tetragonal calcium tungstate (No. 88), temperature: 300, mass of: Ca, mass: 87.6
functional: Boltzmann equation in the hybrid HSE06, with Ca's mass set to 87.6
coherence fraction κC/κL at room temperature (HSE06 phonon BTE, one element's mass changed): 14.05 %
4ph share of the total scattering rate of heat-carrying phonons at room temperature (HSE06 phonon BTE, mass substitution on one element): 6.2 %
phonon mean free path at 50% cumulative lattice thermal conductivity at room temperature (BTE, HSE06, one element's mass changed): 5.4 nm
lattice thermal conductivity along the a axis at room temperature from the Boltzmann transport equation using HSE06, with the mass of one element altered: 2.37 W m-1 K-1
HSE06 phonon thermal conductivity in the b direction at room temperature from Boltzmann transport theory with one element's mass artificially altered: 2.37 W m-1 K-1
κph parallel to c at room temperature from the Peierls–Boltzmann equation at the HSE06 level, with one element assigned a different mass: 2.33 W m-1 K-1